Within DFT (r2SCAN), lead(II,IV) oxide in Pbam (for T = 300 K) is found to have a lattice thermal conductivity κL in the a direction of 1.5 W/m·K, a lattice thermal conductivity along the b axis of 1.4 W/m·K and a κ_lat (c axis) of 3.0 W/m·K.
KCaAsO4 in Cmcm was studied in DFT (r2SCAN), where its density ρ equals 3.45 g/cm3, its energy relative to competing phases equals 8 meV/atom and its cohesive energy of the solid equals 4.73 eV/atom.
Within PBEsol+DMFT at 600 K with a fixed double counting, paramagnetic, Co6C9H14Se6 in Cm (double counting: fixed, bands: pbesol, kelvin: 600) is found to have a paramagnetic DMFT band gap of 0.0 eV, a m*/m_DFT from DMFT of 1.65, a γ per formula unit (DMFT) of 78.6 mJ/(mol K²), a maximum single-axis long-lived local moment of the paramagnetic phase from DMFT of 0.52 Bohr magnetons and a largest instantaneous local magnetic moment along one axis from DMFT of 1.62 Bohr magnetons.
RbN2 in Immm was studied in DFT (r2SCAN), where its largest site-resolved magnetic moment equals 0.11 Bohr magnetons, its volume magnetization μ0M equals 0.00 T and its absolute spin polarisation at the Fermi level equals 0.00 %.
GeIr2O7 in P21/c was studied in r²SCAN+rVV10, where its V/N equals 10.1 A^3/atom.
the Hf2TaMoC4(10-10) surface in P6_3/mmc was studied in the study of adsorption in HSE06 (starting from r²SCAN's structures), where its Ead of H using HSE06 equals -0.85 eV, its Ead of N using HSE06 equals -1.09 eV and its difference in adsorption energies (H minus N) at the HSE06 level equals 0.24 eV.
NiAl2 in Fm-3m was studied in WC, where its N(E) within ~0.4 eV of EF equals 0.451 states/eV per atom.
Within r²SCAN+rVV10, AuGe3Te4 in Amm2 is found to have a V/N of 25.1 A^3/atom.
Pd (111) grown on LaCuOSe (102), coincidence cell 3 was studied in r²SCAN+rVV10, where its shortest distance across the interface equals 2.11 Å and its interface dipole (ID) equals 1.54 eV.
the BiCuO3(001) surface in Pnma (terminated by Bi (out of Bi2Cu2), with 2 O, O, BiCu2 (out of Bi2Cu2) and O beneath, from the bulk band edges) was studied in hybrid DFT (HSE06), where its surface electron affinity χ equals 2.61 eV.
The point defect V_Zn in BaZn2(PO4)2 in P2_1/c (Wyckoff position 4e (0.43, 0.07, 0.71), at the chemical potential limit most favorable to the defect) was studied in r²SCAN with HSE06 band edges, where its defect formation energy of the +2 charge state for EF at the valence band edge equals 2.76 eV, its defect formation energy of the +1 charge state for EF at the valence band edge equals 3.78 eV, its defect formation energy of the 0 charge state for EF at the valence band edge equals 4.37 eV, its defect formation energy of the -1 charge state for EF at the valence band edge equals 4.93 eV and its defect formation energy of the -2 charge state for EF at the valence band edge equals 7.76 eV.
Ta5NbSn2 in P-4m2 was studied in DFT (r2SCAN), where its Ta 5d partial density of states at the Fermi level per eV per Ta atom equals 1.33, its Nb 4d partial density of states at the Fermi level per eV per Nb atom equals 1.34, its Sn 5s partial density of states at the Fermi level per eV per Sn atom equals 0.024 and its Sn 5p partial density of states at the Fermi level per eV per Sn atom equals 0.22.
K3NaMn2Cl9 in P-3m1 was studied in hybrid DFT (HSE06), where its magnitude of the largest Mn magnetic moment within atomic spheres equals 4.16 Bohr magnetons.
Within DFT (r2SCAN), Sc4Pt7Ga6 in Im-3m is found to have a bulk modulus B0 of 160 GPa.
The point defect N_O in Ca4Nb2O9 in P2_1/c (Wyckoff 4e, x = 0.48, y = 0.21, z = 0.22) was studied in r²SCAN with HSE06 band edges (remark: further charges may be stable), where its (3+/2+) defect level above the top of the valence band equals 1.42 eV, its (3+/2+) defect level below the bottom of the conduction band equals 3.53 eV, its (2+/+) defect level above the top of the valence band equals 2.14 eV, its (2+/+) defect level below the bottom of the conduction band equals 2.81 eV, its (+/-) defect level above the top of the valence band equals 2.17 eV and its (+/-) defect level below the bottom of the conduction band equals 2.78 eV.
Within DFT (r2SCAN), Ag3AuInSn in P3m1 (in the Pd3AuInSn lattice) is found to have a mean nearest-neighbour distance of 2.765 Å and a mean first-shell distance ⟨R⟩ for the Ag site of 2.944 Å.
Mg3In2S6 in P3m1 was studied in r²SCAN+rVV10, where its stiffness coefficient c11 equals 81.7 GPa, its stiffness coefficient c12 equals 53.3 GPa, its stiffness coefficient c13 equals 58.1 GPa, its stiffness coefficient c33 equals 80.4 GPa, its stiffness coefficient c44 equals 17.8 GPa and its stiffness coefficient c14 equals 1.4 GPa.
Within r²SCAN+rVV10+SOC, NbW3 in Immm (remark: doubtful: it includes the strain energy of another functional's geometry) is found to have a heat of formation of -0.04 eV/atom.
Na3Mn2Se4 in C2/c was studied in r²SCAN+rVV10, where its V/N equals 23.5 A^3/atom.
YCo5 (0001) on top of SiO2 (101) [I-42d] was studied in r²SCAN+rVV10 with HSE06 band edges (remark: this method failed a lab check: a barrier's change between two metals on one substrate), where its n-type Schottky barrier height equals 2.32 eV and its p-type Schottky barrier height equals 5.51 eV.
Within r²SCAN with HSE06 band edges, the point defect V_N in Si2(CN2)N2 in Aea2 (Wyckoff 8b, (x, y, z) = (0.03, 0.09, 0.06)) (remark: further charges may be stable) is found to have a full width at half maximum of the emission band at room temperature for hole capture at charge 0 of 0.80 eV.
Al4NPSbAs in I-4 was studied in DFT (r2SCAN) (remark: doubtful), where its electron effective mass m* equals 0.29 m_0.
Within r²SCAN+U, MnCr2O8 in Pnnm is found to have a rigidity modulus of 32 GPa and an elastic modulus of 75 GPa.
Within vdW-DF-cx, Mg2H2O3 in P-3m1 (-3% axial strain in the [11-20] direction) is found to have an E_strain of 4.743 meV/atom and an applied uniaxial stress (σ > 0 for tension) of -5.936 GPa.